DFT results

CuZnAlSe3 in Cm was studied in DFT-HSE06, where its formation energy per atom equals -0.82 eV atom⁻¹.

Within r²SCAN+rVV10, Ba(OH)I·4H2O in P-1, triclinic is found to have a formation energy per atom of -1.34 eV atom⁻¹.

Within DFT (LDA), Cr3B4 in Immm, orthorhombic (remark: doubtful: it includes the strain energy of another functional's geometry) is found to have a formation energy per atom of -0.51 eV atom⁻¹. Measurements on Cr3B4 (Immm) find a formation enthalpy of -281.2 kJ/mol (orthorhombic, 298 K).

Within PBEsol+D3(BJ), CuAuCdSiTe4 in I-4, tetragonal is found to have a formation energy per atom of -0.03 eV atom⁻¹.